La3Pt7Ag2 in R-3m | r2SCAN | states at the Fermi level per eV per atom of its element (La 5d) 0.57 | states at the Fermi level per eV per atom of its element (La 4f) 0.076 | states at the Fermi level per eV per atom of its element (Pt 5d) 0.34 | states at the Fermi level per eV per atom of its element (Ag 4d) 0.055
Ba3NpF10 in Cmcm | r2SCAN | site moments (Np) 2.58 μB
HfSe3 in P21/m, n-type carriers | PBEsol on HSE06 bands with spin–orbit coupling | density of states mass of all valleys at 300 K 1.4 m_e | effective density of states at 300 K 4.3 ×10¹⁹ per cm³ | modelled Seebeck coefficient at 1e18 per cm3 at 300 K -520 μV/K | modelled highest power factor at 300 K 11 μW/(cm K²) | electronic permittivity 9.40 | static permittivity 13.2
In3AsSe3 (2 0 -1) surface in Cm | r²SCAN+rVV10 (remark: may be polar) | surface energy 0.57 J/m2
Zr4ZnO2 in Cmcm | r2SCAN | theoretical band gap 0.00 eV
hexagonal Bi2Ge2Te5 in P-3m1 | r²SCAN+rVV10 | distance to the next valence band 0.19 eV
Pt5GaAl2 in Pbam | r2SCAN | volume 14.6 Å³/atom
stibnite Sb2S3, Sn on the Sb site, Wyck. 4c, x/a = 0.35, y/b = 0.25, z/c = 0.96 | r²SCAN+rVV10 with HSE06 band edges (remark: further charges may be stable) | transition level above valence band (+1/-1) 0.65 eV | transition level below conduction band (+1/-1) 1.17 eV
Y6Pd5Ga in Cmmm | r2SCAN | electrons per atom (filled shells, Ga 4p) 2.4 | band centre from the Fermi level (filled shells, Ga 4p) -2.05 eV
PdSiSeS2 in C2/m | r²SCAN+rVV10 | rms displacement along one axis at 298 K (Pd) 0.106 Å | rms displacement along one axis at 298 K (Si) 0.108 Å | rms displacement along one axis at 298 K (Se) 0.109 Å | rms displacement along one axis at 298 K (S) 0.115 Å
ZnTe6O13 in R-3 | HSE06 | electronic permittivity 4.63 | refractive index 2.15 | birefringence 0.122 | reflectance below the gap 0.134 | electronic polarisability 37.6 Å³ per formula unit
Sc deposited on Si (001) | r2SCAN | interface energy -2.00 J/m²
GaAs/Ge0.96875Sn0.03125 on Ge(110) | HSE06 with spin–orbit coupling | hole barrier from the first layer into the second -0.651 eV | theoretical first layer's gap 1.306 eV | theoretical second layer's gap 0.579 eV
TaNb4Se2S2 in C2/m | r2SCAN | formation energy -0.89 eV/atom
Y3IrPd2 in Cmmm | r2SCAN | interband ε2 (3 eV) 7.0 | interband ε2 (5 eV) 11
Cs3Sn2Br5Cl2 in I4/mmm | r²SCAN+rVV10 | energy above hull 28 meV/atom | cohesive energy 3.16 eV/atom | density 3.86 g/cm³ | formation energy with spin-orbit coupling -1.542 eV/atom
Sr2ZnPtO6 in P21/c | r2SCAN | mean Bader basin volume (Sr) 15.7 Å³ | mean Bader basin volume (Zn) 8.1 Å³ | mean Bader basin volume (Pt) 11.0 Å³ | mean Bader basin volume (O) 12.3 Å³
LaAu5S4 in P-1 | HSE06 | electronic permittivity 7.94 | refractive index 2.82 | birefringence 0.199 | reflectance below the gap 0.227 | electronic polarisability 39.2 Å³ per formula unit
Ca0.5Pb0.5Zr0.5Sn0.5O3/SrHf0.25Zr0.75O3 interface grown on Ca0.5Pb0.5Zr0.5Sn0.5O3(001) | a dielectric-dependent hybrid with spin–orbit coupling | hole barrier from the first layer into the second 1.333 eV | theoretical first layer's gap 4.423 eV | theoretical second layer's gap 6.002 eV
WTeO6 in P21/c | r2SCAN | hole mass (along b) 2.7 m_e | hole mass (at 3° from the normal to the bc plane) 3.4 m_e | hole mass (at 3° from c) 4.2 m_e
Ac2InCrS6 in P21/c | r2SCAN | magnetisation 0.15 T
C34H38N4O2 in P-1 | r²SCAN+rVV10 | hole mass (at 17° from [101]) 2.3 m_e | hole mass (at 30° from a) 24 m_e
As8Te9 in R-3m | r²SCAN+rVV10 | reflectance (450 nm) 81 % | reflectance (550 nm) 79 % | reflectance (633 nm) 76 % | reflectance (650 nm) 75 %
RaPaO3 in Pnma | r2SCAN | energy above hull 0.0 meV/atom | cohesive energy 6.72 eV/atom | density 9.21 g/cm³ | formation energy with spin-orbit coupling -3.442 eV/atom
C18H14N2O2 in P-1 | r²SCAN+rVV10 shifted to the HSE06 gap | refractive index at long wavelengths 1.81 | electronic permittivity 3.27 | refractive index at 589 nm 1.86 | birefringence at long wavelengths 0.260 | birefringence at 589 nm 0.297 | Abbe number 20
MoSe2 (0001) [P63/mmc] with a Ti (0001) [P63/mmc] overlayer, fit 2 | r²SCAN+rVV10 (remark: this method failed a lab check: work of separation) | work of separation 1.69 J/m²
BaPdS2 (010) [Cmcm] with an YSi2 (001) [I41/amd] overlayer | r²SCAN+rVV10 | shortest distance across 2.19 Å | interface dipole 1.56 eV
CrB-type NdPt | r2SCAN | resistivity at 300 K (a) 14 μΩ cm | resistivity at 300 K (b) 24 μΩ cm | resistivity at 300 K (c) 11 μΩ cm
BaSi4O9 in P-6c2, As on the Si site, Wyck. 6k, x/a = 0.45, y/b = 0.03, z/c = 0.25 | HSE06 | transition level above valence band (+1/-1) 3.38 eV | transition level below conduction band (+1/-1) 2.81 eV
BiPO4 in P21/m | r2SCAN | elastic constant (C44) 37.9 GPa | elastic constant (C55) 68.7 GPa | elastic constant (C66) 20.2 GPa | elastic constant (C15) 16.7 GPa | elastic constant (C25) 15.3 GPa | elastic constant (C35) 35.5 GPa
NdSb in Fm-3m, holes | r²SCAN with spin–orbit coupling (remark: The undoped crystal's own electrons and holes change the coefficient by 10 μV/K or more up to 10²¹ per cm³ at 300 K, up to 10²¹ at 600 K and up to 10²¹ at 900 K, and the second set's often at heavier doping and lower temperature too. Those values, of which some even have their sign reversed, hang on the overlap, and on giving electrons and holes the same relaxation time. r2SCAN can close a real gap. In the DFT code and without spin-orbit coupling, HSE06 gives these bands no gap) | Seebeck coefficient at 300 K (doping 1e+18 per cm³) -8 μV/K | Seebeck coefficient at 300 K (doping 1e+19 per cm³) -8 μV/K | Seebeck coefficient at 300 K (doping 1e+20 per cm³) -7 μV/K | Seebeck coefficient at 300 K (doping 1e+21 per cm³) 8 μV/K
Sc3HfN4 in Cmmm, [001] axis strained uniaxially by -3% | r2SCAN | volume 11.2 Å³/atom